With HSE, we obtain for Al₄As₃Sb (space group R3m) a unit cell volume (hexagonal axes) of 585.6 Å³ and a number of atoms in the cell of 24.
With r²SCAN, we obtain for BaTa₂O₃(PO₄)₂ (space group R32) a unit cell volume (hexagonal axes) of 662.9 Å³, a number of formula units Z of 3 and a volume per atom of 13.81 Å³.
With MACE-MPA-0 (machine-learned potential), we obtain for CaAl2ZrO6 (space group P4/mmm) a unit-cell volume of 100.0 Å³ and a number of formula units Z of 1.
Calculations on Nd₂GeS (space group C2/c) with r²SCAN yield a unit cell volume (Z = 8) of 840.0 Å³.
Calculations on Cd₄SSeTe₂ (space group P3m1) with Stillinger-Weber (force field) yield a unit cell volume of 239.4 Å³ and a number of formula units Z of 1.
Calculations on NaBaF₃ (space group Pm3̄m) with GGA-PBEsol yield a conventional cell volume (Z = 1) of 74.46 Å³.
Calculations on Sr₉In₄H (space group I4/m) with r2SCAN+rVV10 yield a cell volume V of 1002 Å³ and a number of atoms in the cell of 28.
Calculations on TiMoS₃Se (space group P3m1) with rev-vdW-DF2 yield a unit cell volume (Z = 2) of 228.2 Å³.